DFT results

ordered In$_{0.8}$Al$_{0.2}$P$_{0.2}$As$_{0.8}$ (R3m) by PBEsol0 => lowest zone-center optical phonon frequency (negative if imaginary) 36.14 cm^-1
C$_{14}$H$_{13}$N$_{2}$O$_{6}$V (P$\bar{1}$) by r2SCAN+rVV10 => electric field gradient V$_{zz}$ at V -3.84 ×10²¹ V/m², asymmetry parameter η of the V EFG tensor 0.10, magnitude of the V quadrupole coupling constant 4.83 MHz, highest zero-field quadrupole resonance frequency of the V nuclei 1.03 MHz
Th2N2Po (I4/mmm) by DFT (r2SCAN) => electric field gradient V$_{zz}$ at Th 34.5 ×10²¹ V/m², asymmetry parameter η of the Th EFG tensor 0.00, magnitude of the Th quadrupole coupling constant 2593 MHz, highest zero-field quadrupole resonance frequency of the Th nuclei 778 MHz, electric field gradient V$_{zz}$ at N 0.67 ×10²¹ V/m², asymmetry parameter η of the N EFG tensor 0.00
C$_{12}$H$_{12}$Ag$_{2}$N$_{8}$Zn (P$\bar{4}$2$_{1}$c) by r2SCAN+rVV10 => vibrational Helmholtz energy A$_{vib}$ at 50 K 192 meV atom⁻¹, vibrational Helmholtz energy A$_{vib}$ at 100 K 191 meV atom⁻¹, vibrational Helmholtz energy A$_{vib}$ at 200 K 184 meV atom⁻¹, vibrational Helmholtz energy A$_{vib}$ at 298 K 174 meV atom⁻¹, vibrational Helmholtz energy A$_{vib}$ at 600 K 121 meV atom⁻¹, vibrational Helmholtz energy A$_{vib}$ at 1000 K 13 meV atom⁻¹
amorphous SiO2, Sr on Si's site by hybrid DFT (HSE06) (remark: this method failed its lab check; a learned potential made the glass; HSE06 spreads holes too much in silica) => standard deviation over sites of the -1/-2 transition level above the valence band edge 0.52 eV
ZrBi (P2$_{1}$3) by DFT (PBEsol) => average DOS within approximately ±0.4 eV of the Fermi level 0.498 states/eV per atom, Hill-averaged shear modulus G$_{H}$ 53.75 GPa, modulus of elasticity (Hill average) 137.1 GPa, elastic tensor component C$_{11}$ 198.0 GPa, elastic tensor component C$_{12}$ 53.46 GPa, elastic tensor component C$_{44}$ 44.02 GPa
Y3Sc4S8 (C2/m) by DFT (r2SCAN) => plasma frequency 4.14 eV, square root of the mean-square Fermi velocity 5.81 ×10⁵ m/s, ρ$_{0}$ × λ 18.0 ×10⁻¹⁶ Ω m², lowest free-carrier plasma energy 4.10 eV, Drude plasma energy (maximum over directions) 4.17 eV, ρ × λ (best axis) 17.6 ×10⁻¹⁶ Ω m²
CoRuAs$_{4}$ (P2/m) by DFT (r2SCAN) => nearest-neighbour bond length d(Co–As) 2.35 angstrom, nearest-neighbour bond length d(Ru–As) 2.46 angstrom